Calculations on GaAl$_3$PSb$_3$ (space group No. 8) with HSE06 yield a calculated band-gap energy of 1.1 eV.
Calculations on BaLaGa$_3$O$_7$ (space group No. 35) with TASK yield a calculated band-gap energy of 5.3 eV.
With GAM, we obtain for In5GaN2As4 (space group Cm) (-2% biaxial strain in the (010) plane) a calculated band-gap energy of 0.0 eV.
With HSE06, we obtain for TlAgMoCl$_6$ (space group No. 4) a calculated band-gap energy of 0.6 eV.
Calculations on Sr$_2$Cu$_2$ZrSe$_5$ (space group No. 12) (+3% uniaxial strain along [010], other dimensions held) with HSE06 yield a calculated band-gap energy of 0.8 eV.
Experiment gives unstrained Ti (P63/mmc) a band gap of 0 eV (a metal, no gap). With HSE06, we obtain for alpha-Ti (+1% uniaxial strain along [0001]) a calculated band-gap energy of 0.0 eV.
With HSE06, we obtain for K$_8$Bi$_3$Ta$_5$O$_{24}$ (space group No. 166) a calculated band-gap energy of 2.8 eV.
With r²SCAN+U, we obtain for Cr$_3$Am(BO$_3$)$_4$ (space group No. 5) a calculated band-gap energy of 0.7 eV.
With vdW-DF3-opt1, we obtain for K$_4$Si$_2$AsP$_3$ (space group No. 8) a calculated band-gap energy of 1.1 eV.
With HSE06, we obtain for Pr4CuO7 (space group C2/m) (remark: 4f levels left out) a calculated band-gap energy of 3.3 eV.
With LDA, we obtain for ScMn$_2$B$_6$ (space group No. 71) (no spin) a calculated band-gap energy of 0.0 eV.
Calculations on ErNbRuOs (space group F-43m) with HSE06 (remark: 4f levels left out) yield a calculated band-gap energy of 0.0 eV.
With r2SCAN, we obtain for FeCuGa$_2$ (space group No. 123) (remark: doubtful: it relaxed to a cell whose proportions differ from the given one's by over 8%) a calculated band-gap energy of 0.0 eV.
Calculations on LaYMg$_{14}$ (space group No. 38) with r2SCAN yield a calculated band-gap energy of 0.0 eV.
With DD-RSH-CAM, we obtain for C$_5$H$_8$F$_4$N$_2$O (space group No. 15) (at 1 GPa) a calculated band-gap energy of 9.9 eV.
Calculations on Ba$_3$SrHf$_4$O$_{12}$ (space group No. 38) (+3.6% biaxial strain in the (001) plane) with r2SCAN (remark: doubtful) yield a calculated band-gap energy of 3.9 eV.
Calculations on Mg$_2$PbSe$_2$Te (space group No. 36) with DD-RSH-CAM yield a calculated band-gap energy of 2.6 eV.
Calculations on NaTlAs (space group No. 12) with HSE06 yield a calculated band-gap energy of 0.0 eV.
Calculations on PbSi$_2$O$_6$ (space group No. 162) with r²SCAN+rVV10 yield a calculated band-gap energy of 1.6 eV.
Calculations on SrAuPb$_2$ (space group No. 63) with PBEsol yield a calculated band-gap energy of 0.0 eV.
Calculations on SrAl$_2$As$_2$ (space group No. 194) with HSE06 yield a calculated band-gap energy of 0.7 eV.
Calculations on C$_{16}$H$_{11}$N$_3$ (space group No. 2) (at 3 GPa) with rVV10 yield a calculated band-gap energy of 1.5 eV.
With WC, we obtain for Pt2B (space group P63/mmc) a calculated band-gap energy of 0.0 eV.
With r²SCAN+rVV10, we obtain for NpSeBr (space group No. 59) a calculated band-gap energy of 1.2 eV.